DFT results

[PBEsol] Sn3Ge7Si6 in R3m: cell volume V (hexagonal axes) = 1139 Å³, number of formula units Z = 3, volume per atom = 23.73 Å³
[HSE06] Li2UO4 in I4/mmm, no. 139: cell volume V (14 atoms) = 192.5 Å³
[r2SCAN] Li3CuS2 in Ibam, no. 72: cell volume V (24 atoms) = 354.0 Å³
[r2SCAN] LiFe2Pt in F-43m, no. 216: cell volume V (16 atoms) = 202.7 Å³, volume per atom = 12.67 Å³
[PBEsol] La3Ni in Pnma, no. 62: cell volume V = 451.5 Å³, number of atoms in the cell = 16
[r2SCAN] Cu3NbO4 in I-42m: cell volume V = 197.6 Å³, number of atoms in the cell = 16
[rigid-ion Morse (force field)] MnCoSn2O6 in R3 (remark: not the ground state): cell volume V (hexagonal axes) = 345.7 Å³, number of atoms in the cell = 30, volume per atom = 11.52 Å³
[r2SCAN+rVV10] In4As3Se in I-42m, no. 121: cell volume V (Z = 2) = 472.2 Å³
[Stillinger-Weber (force field)] Cd4HgS5 in I-4: cell volume V (20 atoms) = 497.9 Å³, volume per atom = 24.89 Å³
[r2SCAN+U] scheelite-type BaWO4 in I41/a: cell volume V = 404.2 Å³, number of atoms in the cell = 24
[PET-OMAD-S (machine-learned potential)] Cs8Ag3AuBi4 in C2/m, no. 12: cell volume V (Z = 2) = 1340 Å³, volume per atom = 41.89 Å³
[r2SCAN] TaNbB3 in Amm2, no. 38: cell volume V (20 atoms) = 200.5 Å³
[r2SCAN] rock-salt GaTe: cell volume V = 201.1 Å³, number of formula units Z = 4, volume per atom = 25.13 Å³
[r2SCAN] GeSi9 in R3m: cell volume V (hexagonal axes) = 611.7 Å³, number of formula units Z = 3
[r2SCAN] BeMg3Te3S in Cm, no. 8: cell volume V (Z = 2) = 446.2 Å³
[r2SCAN+U] Mn3TeO6 in R-3, no. 148: cell volume V (hexagonal axes, 60 atoms) = 732.6 Å³
[PBE] Al3AsSb2 in Imm2, no. 44: cell volume V = 333.1 Å³, number of atoms in the cell = 12, volume per atom = 27.75 Å³
[SCAN+rVV10] NaMnSe2 in I-4m2: cell volume V (8 atoms) = 184.5 Å³
[PET-OMat-S+D3(BJ) (machine-learned potential)] rock-salt ScN in Fm-3m, no. 225: cell volume V (8 atoms) = 89.78 Å³, volume per atom = 11.22 Å³
[MACE-MPA-0 (machine-learned potential)] GdY3C8 in Immm, no. 71: cell volume V = 338.6 Å³, number of formula units Z = 2
[mBEEF] LuScSe2 in R3m, no. 160: cell volume V (hexagonal axes) = 256.5 Å³, number of atoms in the cell = 12, volume per atom = 21.38 Å³
[PBEsol] Zn5Ga in P-62m, no. 189: cell volume V (Z = 1) = 88.80 Å³
[r2SCAN+rVV10] Pd3As2Se8 in P-3m1: cell volume V (13 atoms) = 344.8 Å³
[r2SCAN] Pd2S in Pnma, no. 62: cell volume V (24 atoms) = 384.2 Å³, volume per atom = 16.01 Å³